Simulation summary

| compound | space group | case | lab value | functional | remark | result |
|---|---|---|---|---|---|---|
| tetragonal Zr2Rh2Ag | P4/mbm | - | - | DFT (r2SCAN) | - | V_zz(Ag) 12.8 ×10²¹ V/m²; asymmetry parameter η of the Ag EFG tensor 0.00 |
| trigonal SrTaAsO6 | P312 | - | - | DFT (r2SCAN) | - | elastic stiffness constant C11 259 GPa; elastic stiffness constant C12 128 GPa; elastic stiffness constant C13 57.1 GPa; elastic stiffness constant C33 119 GPa; elastic stiffness constant C44 41.8 GPa; elastic stiffness constant C15 19.4 GPa |
| Ga4AsP3 | P-43m | Si on Ga's site, in the growth that favours it most | - | r2SCAN with HSE06 band edges | - | defect formation enthalpy with the Fermi energy at midgap 0.29 eV |
| cubic Li3HSe | Pm-3m | - | - | DFT (r2SCAN) | - | convex hull distance ΔE_hull 34 meV per atom; cohesive energy of the solid 2.93 eV atom⁻¹; D_calc 2.75 g/cm^3 |
| cubic Pt2Sc2O7 | Fd-3m | - | - | hybrid DFT (HSE06) | - | calculated band gap 3.56 eV |
| monoclinic HfZr2C2 | C2/c | - | - | DFT (r2SCAN) | - | modulus of elasticity in shear 116.8 GPa; modulus of elasticity in tension 285 GPa |
| glassy silicon magnesium oxide (Si0.51Mg0.49O1.51) | - | - | - | r2SCAN with HSE06's shift | a learned potential made the glass | calculated Tauc-plot optical bandgap 5.856 eV; real part of the refractive index at 633 nm 1.592 |
| cubic Sc4SnTe3 | Pm-3m | - | - | DFT (PBEsol) | - | formation enthalpy -1.06 eV atom⁻¹ |
| rhombohedral CaLa2Al9 | R-3m | - | - | DFT (r2SCAN) | - | average volume of calcium atoms by Bader partitioning 15.2 Å^3; average volume of lanthanum atoms by Bader partitioning 23.7 Å^3; average volume of aluminum atoms by Bader partitioning 21.1 Å^3 |
| orthorhombic Sr2YCu2AlO7 | Ima2 | at 300 K | - | DFT (r2SCAN) | - | phonon frequency at which cumulative κ_lat reaches 50% of the total 69 cm⁻¹; phonon frequency at which cumulative κ_lat reaches 90% of the total 476 cm⁻¹ |
| orthorhombic Ba3Ag4Ga4 (114) surface | Immm | - | - | DFT (r2SCAN) | - | surface energy per unit area 0.60 J m⁻² |
| orthorhombic SrCd4Se2S3 | Immm | - | - | r2SCAN+rVV10+SOC | - | calculated band gap 0.75 eV |
| orthorhombic MgPtZn | Cmcm | - | - | DFT (r2SCAN) | - | calculated E_gap with SO coupling 0.00 eV |
| Ba2TiO3F | P4/nmm | - | - | r2SCAN+U | - | D_calc 5.71 g/cm^3 |
| Sr10Mg5W3Mo2O30 | I4/m | - | - | DFT (r2SCAN) | - | convex hull distance ΔE_hull 0.0 meV per atom; cohesive energy of the solid 5.91 eV atom⁻¹; D_calc 5.98 g/cm^3; formation energy with SOC -2.967 eV atom⁻¹ |
| orthorhombic Ba5As4 | Cmce | - | - | r2SCAN+rVV10 | - | elastic stiffness constant C11 69.8 GPa; elastic stiffness constant C12 18.3 GPa; elastic stiffness constant C13 19.3 GPa; elastic stiffness constant C22 71.8 GPa; elastic stiffness constant C23 20.8 GPa; elastic stiffness constant C33 70.1 GPa |
| Mo2InGaO8 | Imm2 | - | - | DFT (PBEsol) | - | average volume per atom 11.3 A^3/atom |
| C16H40Br6Mg4O5 | I-4 | - | - | r2SCAN+rVV10 shifted to the HSE06 gap | - | static index of refraction (electronic only) 1.59; optical permittivity ε_opt 2.52; index of refraction n for 589 nm light 1.60; double refraction at long wavelengths 0.001; Δn at 589 nm 0.002; Abbe number 52 |
| tetragonal Ba4Sb2O | I4mm | - | - | r2SCAN+rVV10 | - | convex hull distance ΔE_hull 0.0 meV per atom; cohesive energy of the solid 4.29 eV atom⁻¹; D_calc 5.33 g/cm^3; formation energy with SOC -1.815 eV atom⁻¹ |
| cerussite (lead carbonate) | - | - | a = 5.19 Å (oP20, on the paper's own axes) | PBE0 | - | length of lattice vector a 6.222 Å; unit cell dimension b 5.186 Å; lattice constant c 8.505 Å |
| orthorhombic bismuth oxyiodate (BiO(IO3)) | Pca2_1 | - | - | DFT (r2SCAN) | signs depend on the cell's orientation | d31 coefficient for second-harmonic generation -11.4 pm/V; d33 coefficient for second-harmonic generation -10.7 pm/V; d32 coefficient for second-harmonic generation 2.45 pm/V |
| hexagonal CdS(11-20)/Si2CN4(100) interface | - | - | - | r2SCAN+rVV10 with HSE06 band edges | - | VBM of CdS relative to Si2CN4 0.745 eV; CBM of CdS relative to Si2CN4 -2.83 eV |
| cubic Sc3MgN | Pm-3m | - | - | DFT (r2SCAN) | - | average self-force constant of Sc 119 N/m; average self-force constant of Mg 85 N/m; average self-force constant of N 132 N/m |
| GeC2N4 | Pn-3m | - | - | hybrid DFT (HSE06) | - | calculated minimum direct band gap 5.690 eV |
| tetragonal MoCrIr2 | I4/mmm | - | - | DFT (r2SCAN) | - | calculated E_gap with SO coupling 0.00 eV |
| orthorhombic Na2Si2S5 | Cmcm | - | - | r2SCAN shifted to the HSE06 gap | - | photon energy at which the direct absorption coefficient reaches 1 μm⁻¹ 4.77 eV; calculated blueshift of the absorption onset from the bandgap 0.21 eV; photon energy at which the direct absorption coefficient reaches 10 μm⁻¹ 5.19 eV; α at 589 nm (direct transitions only) 0.00 per μm; η_max of an ideal 0.5 μm thick solar cell (direct transitions only) 0.0 % |
| orthorhombic Sc6Rh5Ir | Cmmm | - | - | DFT (r2SCAN) | - | wavelength of the reflectance dip 420 nm; reflectivity at the dip 27 % |
| orthorhombic RuI3Cl | Cmcm | 99Ru Mössbauer spectrum | - | r2SCAN+rVV10 | - | isomeric shift of ruthenium referred to Ru metal -0.51 mm/s; Mössbauer quadrupole coupling of ruthenium 0.56 mm/s; V_zz(Ru) 7.19 ×10²¹ V/m²; asymmetry parameter η of the Ru EFG tensor 0.31 |
| RbNpO2(CO3) | Pmn21 | - | - | r2SCAN+U | - | average volume per atom 17.8 A^3/atom |
| MgCoO(PO4) | P-1 | - | - | r2SCAN+U | - | average Bader charge of Mg 1.78 e; average Bader charge of Co 1.80 e; average Bader charge of P 3.87 e; average Bader charge of O -1.49 e |
| orthorhombic Cu2MgSiSe4 | Pmn2_1 | - | density 4.676 g/cm³ (orthorhombic, single crystal, calculated from X-ray cell) | hybrid DFT (HSE06) | - | calculated smallest valence-to-conduction band separation at the same k-point 2.11 eV; D_calc 4.61 g/cm^3; E_compound − E_competing phases -16 meV per atom |
| ZnMn3N2 | P63/mmc | - | - | DFT (r2SCAN) | - | Zn 3d electron count per atom (filled states) 10; barycentre of the filled part of the Zn 3d band referenced to the Fermi energy -7.49 eV; Mn 3d electron count per atom (filled states) 5.4; barycentre of the filled part of the Mn 3d band referenced to the Fermi energy -3.48 eV; N 2p electron count per atom (filled states) 4.4; barycentre of the filled part of the N 2p band referenced to the Fermi energy -5.50 eV |